Computed values

We ran HSE on stannite-type CZSiS and found that its calculated least direct gap is 2.55 eV and its calculated band gap with spin-orbit coupling is 2.53 eV. Experimentally, Cu2ZnSiS4 (wurtz-stannite, Pmn21) has a smallest direct gap of 3.39 eV (single crystal, E perpendicular to c, extrapolated to 0 K, piezoreflectance). Experimentally, Cu2ZnSiS4 (α, orthorhombic) has a band gap of 3.04 eV.

We ran HSE on FrCaAsO4 [P21/m] and found that its calculated least direct gap is 5.45 eV, its calculated band gap with spin-orbit coupling is 5.45 eV and its calculated least direct gap with spin-orbit coupling is 5.45 eV.